crystal	space group	case	method	result
orthorhombic BaCaAg	Pmm2	-	r2SCAN	volume per atom 41 Å^3/atom
CsTl2AgCl4	Cmcm	-	r2SCAN+rVV10	silver 4d band centre (filled states only, valence band top at zero) -2.22 eV; Cl 3p electron count per atom (filled states) 5.6; chlorine 3p band centre (filled states only, valence band top at zero) -2.29 eV
tetragonal Ba5AuZn4	P4/mmm	+1.5% uniaxial strain along [100]	r2SCAN+rVV10+SOC	density of electronic states g(E) within roughly 0.2 eV on either side of the Fermi level 0.858 states/eV per atom
θ-Al2O3	C2/m	Fe diffusing interstitially, +1 charge state, unpaired electrons: 3	HSE06	energy barrier for migration along [0 1 0] 0.24 eV
monoclinic K2CdThS4	P2/m	-	HSE06	calculated VBM–CBM gap 2.9 eV
V4NiGeC2	P-6m2	-	r2SCAN	partial DOS of V 3d states at E_F per eV and V atom 0.78; partial DOS of Ni 3d states at E_F per eV and Ni atom 0.45; partial DOS of Ge 4s states at E_F per eV and Ge atom 0.009; partial DOS of Ge 4p states at E_F per eV and Ge atom 0.18; partial DOS of C 2p states at E_F per eV and C atom 0.037
orthorhombic Ca3(BH4)3(BO3)	Cmc21	mobile electrons	HSE06+SOC	thermoelectric power (TEP) at 300 K with doping of 1e+18 per cubic centimetre -480 μV/K; thermoelectric power (TEP) at 300 K with doping of 1e+19 per cubic centimetre -285 μV/K; thermoelectric power (TEP) at 300 K with doping of 1e+20 per cubic centimetre -117 μV/K
monoclinic YCoHfN3	C2/m	-	r2SCAN	E_form -1.4 eV per atom